compound  functional  shortest nearest-neighbour distance across the interface [Å]
Zr₂InN (0001)/Bi₂O₂Te (101)  r2SCAN+rVV10  2.05